Simulation summary

Compound, Space group, Functional, Result
Al3 N12 Th4 Y10, P-3m1, r2SCAN, unit-cell volume 967.4 Å³; number of formula units Z 2; volume per atom 16.68 Å³
MoWSi2Ge2, Cmmm, PBEsol, volume of the unit cell 169.4 Å³; number of atoms in the cell 12